PBEsol+DMFT gives Hf3TiGe2 (Fmm2) a maximum dynamically screened moment of a d shell in the paramagnetic state of 0.064 Bohr magnetons, a largest unscreened (instantaneous) d-shell local moment of 1.617 Bohr magnetons and a quasiparticle mass renormalisation of 1.062.
r²SCAN+rVV10 predicts that the (010) surface of BaZn2Sb2 (Pnma) has a surface energy γ of 0.7 J m-2.
r2SCAN predicts that Ga2TaTi3N2 (No. 156) has a reflectivity at 450 nm of 54 %, a reflectivity at 550 nm of 54 %, a reflectivity at 633 nm of 51 % and a reflectivity at 650 nm of 51 %.
r²SCAN+rVV10 gives HfAg2K2S4 (No. 21) a Bader partial charge averaged over K sites of 0.85 e, a Bader partial charge averaged over Ag sites of 0.27 e, a Bader partial charge averaged over Hf sites of 2.00 e and a Bader partial charge averaged over S sites of -1.06 e.
Experiment gives GaSe (R3m) a highest zone-centre phonon of 307.4 cm⁻¹ (γ, single crystal, 298 K, A1 mode, Raman scattering). r²SCAN+rVV10 predicts that gamma-GaSe (R3m) (remark: without LO-TO splitting) has a highest optical phonon frequency at Γ of 309 cm⁻¹.
r2SCAN predicts that Ag3Au4Sn (I4/mmm) has a volume-normalised absorption cross-section of a small spherical particle in water over 400–700 nm of 23 μm²/μm³ and a volume-normalised absorption cross-section of a small spherical particle in water over 700–1350 nm of 2.5 μm²/μm³.
r²SCAN+rVV10 gives Y3La4SrSe8 (No. 166) a bulk modulus of 75 GPa.
r2SCAN gives Zn4AsNBr2 (No. 82) a V/N of 21 Å³ per atom.
r²SCAN with HSE06 band edges predicts that interstitial F in NaVO2F2 (P21) (in the growth that favours it most) has a defect formation energy ΔH_D,q (q = 0, E_F = E_V) of 2.97 eV and a defect formation energy ΔH_D,q (q = -1, E_F = E_V) of 4.55 eV.
r2SCAN gives IrTiSrO6 (No. 149) a V/N of 14 Å³ per atom.
r²SCAN+rVV10 predicts that PaNdSr2S6 (No. 14) has a hole effective mass at 4° from the c* axis of 0.74 m0, a m* of holes at 4° from the a-axis of 4.9 m0 and a m_h* (∥ b) of 5.0 m0.
r²SCAN+U predicts that PuCdF6 (No. 166) has a mean atoms-in-molecules (AIM) basin volume for Cd of 14.5 Å³, a mean atoms-in-molecules (AIM) basin volume for Pu of 16.6 Å³ and a mean atoms-in-molecules (AIM) basin volume for F of 17.5 Å³.